Q: What does DFT (r2SCAN) give for Pd2Hf3Si3 in Cmcm, No. 63?
A: The closest Si–Si contact distance is 2.32 Å, the Pd–Si nearest-neighbor distance is 2.40 Å and the Hf–Si nearest-neighbor distance is 2.73 Å.

Task: estimate the DFT (r2SCAN) result for AlRuY2C in P4/mmm, No. 123.
Answer: Ru–C nearest-neighbor distance 1.95 Å, Y–C nearest-neighbor distance 2.48 Å and Y–Al nearest-neighbor distance 3.15 Å